First-principles data

Calculations on La2Rh4Ga3 intermetallic [Cmce, #64] with DFT-r2SCAN yield a states at the Fermi level of 0.40 per eV per atom. Calculations on MgInSnSb [P4mm] (-0.75% uniaxial strain along [001]) with DFT-r2SCAN yield an energy relative to the unstrained cell of -0.015 meV/atom and a uniaxial stress, positive in tension of -0.216 GPa.